DFT results

rutile GeO₂, arsenic–hydrogen complex (As_Ge–Hᵢ)
functional: HSE06 hybrid DFT
metastable (2+/+) defect level above the top of the valence band: 3.26 eV
metastable (2+/+) defect level below the bottom of the conduction band: 0.48 eV
metastable (+/0) defect level above the top of the valence band: 2.73 eV
metastable (+/0) defect level below the bottom of the conduction band: 1.01 eV

zircon-type ZrSiO₄, fluorine–lanthanum complex (F_O–La_Zr)
functional: r2SCAN meta-GGA
metastable (0/-) defect level above the top of the valence band: 5.29 eV

wurtzite BeO, boron–boron complex (B_Be–B_Be)
functional: r2SCAN meta-GGA
remark: B_Be–B_Be(-6) has rearranged away from the named sites; some electrons of B_Be–B_Be(-6) may be the host's own; B_Be–B_Be(-6) may not be converged
metastable (5-/6-) defect level above the top of the valence band: 7.45 eV

θ-Al₂O₃, vacancy–hydrogen complex (V_O–Hᵢ)
functional: HSE06 hybrid DFT
metastable (3+/2+) defect level above the top of the valence band: 3.67 eV
metastable (3+/2+) defect level below the bottom of the conduction band: 2.90 eV
metastable (0/-) defect level above the top of the valence band: 5.24 eV
metastable (0/-) defect level below the bottom of the conduction band: 1.33 eV

beta-Ga2O3 [C2/m], S on O's site next to a vacancy of O
functional: HSE06 hybrid DFT
metastable (+/0) defect level above the top of the valence band: 2.41 eV
metastable (+/0) defect level below the bottom of the conduction band: 1.78 eV

3C-SiC [No. 216], nitrogen–phosphorus complex (N_C–P_Si)
functional: r2SCAN meta-GGA
metastable (2+/+) defect level above the top of the valence band: 1.56 eV
metastable (+/0) defect level above the top of the valence band: 1.50 eV

hexagonal La₂O₃, hafnium-for-lanthanum substitution (Hf_La)
functional: HSE06 hybrid DFT
remark: a level of Hf_La(0) may be missing
metastable (+/0) defect level above the top of the valence band: 4.91 eV
metastable (+/0) defect level below the bottom of the conduction band: 0.40 eV
metastable (0/-) defect level above the top of the valence band: 4.88 eV
metastable (0/-) defect level below the bottom of the conduction band: 0.43 eV

monoclinic ZrO₂ [No. 14], strontium–strontium complex (Sr_Zr–Sr_Zr)
functional: HSE06 hybrid DFT
remark: the host may rearrange around Sr_Zr–Sr_Zr(0)
metastable (0/-) defect level above the top of the valence band: 1.79 eV
metastable (0/-) defect level below the bottom of the conduction band: 3.41 eV

wurtzite AlN [P63mc], Ca on Al's site next to interstitial H
functional: HSE06 hybrid DFT
metastable (0/-) defect level above the top of the valence band: 5.51 eV
metastable (0/-) defect level below the bottom of the conduction band: 0.09 eV
metastable (-/2-) defect level above the top of the valence band: 2.84 eV
metastable (-/2-) defect level below the bottom of the conduction band: 2.76 eV

cubic Y2O3 [Ia-3], Ge on Y's site
functional: HSE06 hybrid DFT
metastable (+/0) defect level above the top of the valence band: 4.24 eV
metastable (+/0) defect level below the bottom of the conduction band: 1.42 eV
metastable (0/-) defect level above the top of the valence band: 3.05 eV
metastable (0/-) defect level below the bottom of the conduction band: 2.60 eV

zinc-blende GaAs [F-43m], As vacancy
functional: HSE06 hybrid DFT
remark: v_As can rearrange into a lower defect
metastable (3+/2+) defect level above the top of the valence band: 0.24 eV
metastable (3+/2+) defect level below the bottom of the conduction band: 1.11 eV
metastable (+/0) defect level above the top of the valence band: 0.95 eV
metastable (+/0) defect level below the bottom of the conduction band: 0.40 eV
metastable (0/-) defect level above the top of the valence band: 0.61 eV
metastable (0/-) defect level below the bottom of the conduction band: 0.74 eV

wurtzite GaN [P63mc], Be on Ga's site next to Cd on Ga's site
functional: r2SCAN meta-GGA
remark: the host may rearrange around Be_Ga–Cd_Ga(+1)
metastable (+/0) defect level above the top of the valence band: -0.58 eV

low quartz (SiO₂), carbon-for-silicon substitution (C_Si)
functional: PBE0
remark: some electrons of C_Si(-2) may be the host's own; the host may rearrange around C_Si(-2)
metastable (-/2-) defect level above the top of the valence band: 7.76 eV

monoclinic HfO2 [P21/c], Ba on Hf's site next to Zr on Hf's site
functional: r2SCAN meta-GGA
metastable (-/2-) defect level above the top of the valence band: 0.88 eV

fluorite CaF₂, sodium–yttrium complex (Na_Ca–Y_Ca)
functional: r2SCAN meta-GGA
remark: the host may rearrange around Na_Ca–Y_Ca(-2)
metastable (-/2-) defect level above the top of the valence band: 8.04 eV

bixbyite In2O3 [Ia-3], Mg on In's site next to N on O's site
functional: r2SCAN meta-GGA
remark: the host may rearrange around Mg_In–N_O(+4)
metastable (4+/3+) defect level above the top of the valence band: 0.19 eV